Computed values

Y2PtN2 (I4/mmm) by DFT-r2SCAN → heat capacity at 50 K and constant volume 24.5 J/(mol K), heat capacity at 100 K and constant volume 54.5 J/(mol K), heat capacity at 200 K and constant volume 88.5 J/(mol K), heat capacity at 298 K and constant volume 104.0 J/(mol K), heat capacity at 600 K and constant volume 118.5 J/(mol K), heat capacity at 1000 K and constant volume 122.5 J/(mol K)
monoclinic BaPd(PO4)2 (C2/m, no. 12) by DFT-r2SCAN → heat capacity at 50 K and constant volume 36 J/(mol K), heat capacity at 100 K and constant volume 84 J/(mol K), heat capacity at 200 K and constant volume 155 J/(mol K), heat capacity at 298 K and constant volume 199 J/(mol K), heat capacity at 600 K and constant volume 260 J/(mol K), heat capacity at 1000 K and constant volume 283 J/(mol K)
layered double perovskite Cs4Bi2MnCl12 by r2SCAN+U+rVV10 → heat capacity at 50 K and constant volume 256 J/(mol K), heat capacity at 100 K and constant volume 372 J/(mol K), heat capacity at 200 K and constant volume 441 J/(mol K), heat capacity at 298 K and constant volume 458 J/(mol K), heat capacity at 600 K and constant volume 469 J/(mol K), heat capacity at 1000 K and constant volume 473 J/(mol K)
cubic Cs2NaInF6 (Fm-3m, no. 225) by DFT-r2SCAN → heat capacity at 50 K and constant volume 74 J/(mol K), heat capacity at 100 K and constant volume 146 J/(mol K), heat capacity at 200 K and constant volume 206 J/(mol K), heat capacity at 298 K and constant volume 227 J/(mol K), heat capacity at 600 K and constant volume 243 J/(mol K), heat capacity at 1000 K and constant volume 247 J/(mol K)
monoclinic KHC3O2 (P2_1/c, no. 14) by DFT-r2SCAN → heat capacity at 50 K and constant volume 24.5 J/(mol K), heat capacity at 100 K and constant volume 49.0 J/(mol K), heat capacity at 200 K and constant volume 74.9 J/(mol K), heat capacity at 298 K and constant volume 93.8 J/(mol K), heat capacity at 600 K and constant volume 130.2 J/(mol K), heat capacity at 1000 K and constant volume 151.2 J/(mol K)
Ag2ZnSiS4 (Pc) by DFT-r2SCAN → heat capacity at 50 K and constant volume 61.6 J/(mol K), heat capacity at 100 K and constant volume 108.0 J/(mol K), heat capacity at 200 K and constant volume 157.6 J/(mol K), heat capacity at 298 K and constant volume 176.8 J/(mol K), heat capacity at 600 K and constant volume 193.6 J/(mol K), heat capacity at 1000 K and constant volume 197.6 J/(mol K)
orthorhombic K2ZnGe2O6 (C222_1, no. 20) by DFT-r2SCAN → heat capacity at 50 K and constant volume 57 J/(mol K), heat capacity at 100 K and constant volume 116 J/(mol K), heat capacity at 200 K and constant volume 179 J/(mol K), heat capacity at 298 K and constant volume 213 J/(mol K), heat capacity at 600 K and constant volume 254 J/(mol K), heat capacity at 1000 K and constant volume 266 J/(mol K)
monoclinic CoGeO3 by r2SCAN+U → heat capacity at 50 K and constant volume 11.5 J/(mol K), heat capacity at 100 K and constant volume 36.5 J/(mol K), heat capacity at 200 K and constant volume 72.5 J/(mol K), heat capacity at 298 K and constant volume 92.0 J/(mol K), heat capacity at 600 K and constant volume 114.0 J/(mol K), heat capacity at 1000 K and constant volume 120.5 J/(mol K)
YIr2Si2 (P4/nmm) by DFT-r2SCAN → heat capacity at 50 K and constant volume 32.0 J/(mol K), heat capacity at 100 K and constant volume 67.5 J/(mol K), heat capacity at 200 K and constant volume 100.5 J/(mol K), heat capacity at 298 K and constant volume 112.5 J/(mol K), heat capacity at 600 K and constant volume 121.5 J/(mol K), heat capacity at 1000 K and constant volume 123.5 J/(mol K)
monoclinic C2H6ClCuSe (P2_1/c, no. 14) by r2SCAN+rVV10 → heat capacity at 50 K and constant volume 44 J/(mol K), heat capacity at 100 K and constant volume 84 J/(mol K), heat capacity at 200 K and constant volume 118 J/(mol K), heat capacity at 298 K and constant volume 138 J/(mol K), heat capacity at 600 K and constant volume 183 J/(mol K), heat capacity at 1000 K and constant volume 216 J/(mol K)
orthorhombic ordered Hg0.5Zn0.5Se (Pmn2_1, no. 31) by r2SCAN+rVV10 → heat capacity at 50 K and constant volume 21.6 J/(mol K), heat capacity at 100 K and constant volume 36.8 J/(mol K), heat capacity at 200 K and constant volume 45.8 J/(mol K), heat capacity at 298 K and constant volume 48.0 J/(mol K), heat capacity at 600 K and constant volume 49.4 J/(mol K), heat capacity at 1000 K and constant volume 49.8 J/(mol K)
trigonal CaAg2Se2 (P-3m1, no. 164) by DFT-r2SCAN → heat capacity at 50 K and constant volume 61.5 J/(mol K), heat capacity at 100 K and constant volume 99.0 J/(mol K), heat capacity at 200 K and constant volume 117.0 J/(mol K), heat capacity at 298 K and constant volume 121.0 J/(mol K), heat capacity at 600 K and constant volume 124.0 J/(mol K), heat capacity at 1000 K and constant volume 124.5 J/(mol K)